DFT results

C6H4BrHgNO2 [C2/c] | r2SCAN+rVV10 | mean Bader atomic volume of nitrogen 12.7 Å³ | mean Bader atomic volume of hydrogen 5.8 Å³ | mean Bader atomic volume of mercury 22.8 Å³ | mean Bader atomic volume of carbon 9.0 Å³ | mean Bader atomic volume of oxygen 16.7 Å³ | mean Bader atomic volume of bromine 35.7 Å³
strontium tin bismuth nitride (Sr2SnBiN) [P4/mmm] | r2SCAN+rVV10 | mean Bader atomic volume of strontium 19.0 Å³ | mean Bader atomic volume of tin 29.0 Å³ | mean Bader atomic volume of bismuth 45.7 Å³ | mean Bader atomic volume of nitrogen 16.6 Å³
V9GaGe2 [Pmmm] | r2SCAN | mean Bader atomic volume of vanadium 11.9 Å³ | mean Bader atomic volume of gallium 17.2 Å³ | mean Bader atomic volume of germanium 18.4 Å³
manganese titanium oxide (Mn2Ti3O8) [C2/m] | r2SCAN+U | mean Bader atomic volume of manganese 11.0 Å³ | mean Bader atomic volume of titanium 6.8 Å³ | mean Bader atomic volume of oxygen 13.2 Å³
Rh-Zn-Al compound Rh4ZnAl3 [Pmmm] | r2SCAN | mean Bader atomic volume of rhodium 20.0 Å³ | mean Bader atomic volume of zinc 10.4 Å³ | mean Bader atomic volume of aluminum 5.0 Å³
zinc aluminum germanide (Zn3Al12Ge) [P4/mmm] | r2SCAN | mean Bader atomic volume of zinc 17.3 Å³ | mean Bader atomic volume of aluminum 14.9 Å³ | mean Bader atomic volume of germanium 22.8 Å³
Zr10CrSb4As [I422] | r2SCAN | mean Bader atomic volume of zirconium 17.7 Å³ | mean Bader atomic volume of chromium 19.6 Å³ | mean Bader atomic volume of antimony 30.3 Å³ | mean Bader atomic volume of arsenic 23.8 Å³
calcium copper fluoride (CaCu2F6) [I4/mmm] | r2SCAN+U | mean Bader atomic volume of calcium 12.2 Å³ | mean Bader atomic volume of copper 8.4 Å³ | mean Bader atomic volume of fluorine 13.3 Å³
lanthanum silver manganese chloride (LaAg2MnCl8) [P-1] | r2SCAN+U+rVV10 | mean Bader atomic volume of silver 20.6 Å³ | mean Bader atomic volume of lanthanum 21.2 Å³ | mean Bader atomic volume of manganese 9.7 Å³ | mean Bader atomic volume of chlorine 27.9 Å³
NbTeS4 [P-1] | r2SCAN+rVV10 | mean Bader atomic volume of niobium 12.1 Å³ | mean Bader atomic volume of tellurium 32.3 Å³ | mean Bader atomic volume of sulfur 24.8 Å³
Pd-Au-Zn compound Pd2Au8Zn [C2/m] | r2SCAN | mean Bader atomic volume of palladium 15.3 Å³ | mean Bader atomic volume of gold 17.7 Å³ | mean Bader atomic volume of zinc 11.3 Å³
antifluorite sodium selenide | r2SCAN+rVV10 | mean Bader atomic volume of sodium 10.5 Å³ | mean Bader atomic volume of selenium 55.6 Å³